## MgUF6 (space group Fm-3m)
r2SCAN results
cell volume (32 atoms): 578.6 Å³

## V5Se4 (space group I4/m)
PBEsol results
conventional cell volume: 277.8 Å³
number of atoms in the cell: 18

## RbMn2Cd2P3 (space group R3m)
r²SCAN+rVV10 results
cell volume (hexagonal axes): 550.3 Å³
number of atoms in the cell: 24

## Cs3AuO2 (space group Ibam)
r²SCAN+rVV10 results
conventional cell volume: 679.4 Å³
number of atoms in the cell: 24

## Hf3Ti2S5Se5 (space group Cm)
r²SCAN+D3(BJ) results
cell volume (30 atoms): 682.2 Å³

## Gd2Os (space group Pnma)
r2SCAN results
unit-cell volume (Z = 4): 292.1 Å³

## Cs2CrSiN4 (space group F-43m)
r²SCAN+rVV10 results
unit cell volume (32 atoms): 513.3 Å³
volume per atom: 16.04 Å³

## Ga2PSb (space group Cm)
HSEsol results
cell volume V: 568.1 Å³
number of atoms in the cell: 24

## Ni2AgIn2 (space group P3m1)
MACE-MPA-0 (machine-learned potential) results
unit cell volume (Z = 1): 88.28 Å³

## Nb4Ta3TiSi4 (space group C2/m)
r2SCAN results
unit cell volume: 394.7 Å³
number of formula units Z: 2

## Nb3Mo2Al (space group P4/mmm)
r2SCAN results
volume of the unit cell: 100.6 Å³
number of formula units Z: 1

## Tl4CuO2I2 (space group Ibam)
r2SCAN results
unit cell volume: 1083 Å³
number of formula units Z: 4
volume per atom: 30.09 Å³

## MgIn2GeN4 (space group I-42m)
PBEsol results
conventional cell volume (Z = 2): 217.0 Å³

## KNaCdSnS4 (space group I-4)
r2SCAN results
unit-cell volume: 428.4 Å³
number of atoms in the cell: 16

## TiZr3S4Se4 (space group P3m1)
HSE06+D3(BJ) results
unit cell volume: 262.6 Å³
number of formula units Z: 1

## Al6W5Ru (space group Immm)
r2SCAN results
unit cell volume (Z = 2): 362.1 Å³